Computed values

HSE06 run on Ce2CaRb3S6 (#12) finished: max abs(m) in Ce atomic spheres = 0.63 μ_B
HSE06 run on Bi3Cu2Sb3O14 (R-3m) finished: max abs(m) in Cu atomic spheres = 0.80 μ_B
HSE06 run on Mg3CoCl8 (R-3m) finished: max abs(m) in Co atomic spheres = 2.69 μ_B
HSE06 run on NiFe3V2P6O24 (#1) finished: max abs(m) in Fe atomic spheres = 4.00 μ_B, max abs(m) in Ni atomic spheres = 1.72 μ_B, max abs(m) in V atomic spheres = 1.59 μ_B
HSE06 run on MoCrCsF6 (#15) finished: max abs(m) in Cr atomic spheres = 3.17 μ_B, max abs(m) in Mo atomic spheres = 1.70 μ_B
HSE06 run on CuSF (#2) finished: max abs(m) in Cu atomic spheres = 0.68 μ_B
HSE06 run on ZnNiSnO9P2 (#62) finished: max abs(m) in Ni atomic spheres = 1.74 μ_B
HSE06 run on NbRb2I5Br (#107) finished: max abs(m) in Nb atomic spheres = 0.69 μ_B
HSE06 run on CoFeAlO4 (P41) finished: max abs(m) in Fe atomic spheres = 3.84 μ_B, max abs(m) in Co atomic spheres = 2.54 μ_B
HSE06 run on V2Sc2O7 (#227) finished: max abs(m) in V atomic spheres = 0.81 μ_B
HSE06 run on Bi2AgBa6I3 (#12) finished: max abs(m) in Ag atomic spheres = 0.12 μ_B
HSE06 run on Fe2B2O5 (#1) finished: max abs(m) in Fe atomic spheres = 3.45 μ_B
HSE06 run on Ta2Ni2Mg2O9 (#165) finished: max abs(m) in Ni atomic spheres = 1.73 μ_B
HSE06 run on Os2Pr3O10 (#12) (remark: 4f moments left out) finished: max abs(m) in Os atomic spheres = 0.69 μ_B
HSE06 run on Ti2KCl6 (#12) finished: max abs(m) in Ti atomic spheres = 1.18 μ_B
HSE06 run on CaLaCu2O5 (P4/mmm) finished: max abs(m) in Cu atomic spheres = 0.77 μ_B, max abs(m) in O atomic spheres = 0.40 μ_B
HSE06 run on Fe2MnTlCl8 (#1) finished: max abs(m) in Mn atomic spheres = 4.40 μ_B, max abs(m) in Fe atomic spheres = 3.91 μ_B, max abs(m) in Cl atomic spheres = 0.17 μ_B
HSE06 run on Cu2LaSrO5 (#123) finished: max abs(m) in Cu atomic spheres = 0.80 μ_B, max abs(m) in O atomic spheres = 0.39 μ_B
HSE06 run on Ga2MnO4 (#74) finished: max abs(m) in Mn atomic spheres = 4.18 μ_B [experiment: Ga2MnO4 (cubic, Fd-3m): ordered moment 3.6 μB (for Mn, 4.2 K)]
HSE06 run on spinel NiLi2Ge3O8 finished: max abs(m) in Ni atomic spheres = 1.70 μ_B
HSE06 run on K2CoCl4 (P21/m) finished: max abs(m) in Co atomic spheres = 2.58 μ_B
HSE06 run on Li4VBr6F (Cm) finished: max abs(m) in V atomic spheres = 1.83 μ_B
HSE06 run on Rh2Lu2O7 pyrochlore finished: max abs(m) in Rh atomic spheres = 0.61 μ_B
HSE06 run on MnHgCs2Br6 (#225) finished: max abs(m) in Mn atomic spheres = 4.52 μ_B
HSE06 run on Fe5NiO8 (#12) finished: max abs(m) in Fe atomic spheres = 4.00 μ_B, max abs(m) in Ni atomic spheres = 1.68 μ_B
HSE06 run on NiBa2Te4O10Cl2 (#2) finished: max abs(m) in Ni atomic spheres = 1.69 μ_B
HSE06 run on V2OF4 (#15) finished: max abs(m) in V atomic spheres = 1.46 μ_B, max abs(m) in O atomic spheres = 0.17 μ_B
HSE06 run on RhFe2Li3O6 (#12) finished: max abs(m) in Fe atomic spheres = 4.04 μ_B, max abs(m) in O atomic spheres = 0.22 μ_B
HSE06 run on Rb3OsO6H2 (#11) finished: max abs(m) in Os atomic spheres = 0.37 μ_B, max abs(m) in O atomic spheres = 0.14 μ_B
HSE06 run on Cs2Mn2Cl7 (Cmmm) finished: max abs(m) in Mn atomic spheres = 4.07 μ_B
HSE06 run on Cu2Mo(NH3)4(CN)8 (Fdd2) finished: max abs(m) in Cu atomic spheres = 0.74 μ_B
HSE06 run on RhAg3Br2F6 (#12) finished: max abs(m) in Rh atomic spheres = 0.56 μ_B, max abs(m) in Ag atomic spheres = 0.28 μ_B, max abs(m) in Br atomic spheres = 0.15 μ_B